DFT results

Calculations on Zr2Nb2C3 (001) in C2/m (10.7 Å thick film) with r²SCAN yield a surface energy of 2.3 J/m2.
Calculations on barium bromate (111) in Fdd2 with r²SCAN (remark: perhaps lowered by a distortion) yield a surface energy of 0.3 J/m2.
Calculations on Ti5Ge4 (031) in Pnma with r²SCAN yield a surface energy of 1.8 J/m2.
Calculations on Ti5WRu4 (101) in P4/mmm (9.0 Å thick film) with optB88-vdW (remark: doubtful: it includes the strain energy of another functional's geometry) yield a surface energy of 3.1 J/m2.
Calculations on the (130) surface of Tm2HfN3 in Immm with r²SCAN yield a surface energy of 1.4 J/m2.
Calculations on the (30-31) surface of Tl3OCl in P63/mmc with r²SCAN+rVV10 yield a surface energy of 0.3 J/m2.
Calculations on AuAs2P (110) in I-42d with r²SCAN+rVV10 yield a surface energy of 0.5 J/m2.
With r²SCAN, we obtain for Rh5Ge3 (121) in Pbam a surface energy of 1.7 J/m2.
With HISS, we obtain for the (10-11) surface of Pd2NiGe4 in R-3m (9.9 Å film) (remark: doubtful: it includes the strain energy of another functional's geometry) a surface energy of 0.8 J/m2.
Calculations on Cu3Au-type NiPt3 (221) with r²SCAN yield a surface energy of 1.9 J/m2.
Calculations on Th2NiP2 (10-11) in P63/mmc (NM calculation) with r²SCAN yield a surface energy of 1.5 J/m2.
With r²SCAN, we obtain for α-gadolinium disilicate (010) (outermost layer O (out of 3 O), subsurface O, 2 O (out of 3 O) and Si) a surface energy of 0.9 J/m2.
With r²SCAN, we obtain for Ba5GeBr5 (010) in C2/m a surface energy of 0.2 J/m2.
With r²SCAN, we obtain for Ba9Sn4O17 (110) in I-4 a surface energy of 0.7 J/m2.
With r²SCAN, we obtain for the (100) surface of lisiguangite (BiCuPtS3) (outermost layer Bi, subsurface Cu, 3 S, Bi, 2 Pt, Cu and 3 S) a surface energy of 0.6 J/m2.
Calculations on the (201) surface of Zr2Co2Zn in P4/mbm with r²SCAN yield a surface energy of 1.8 J/m2.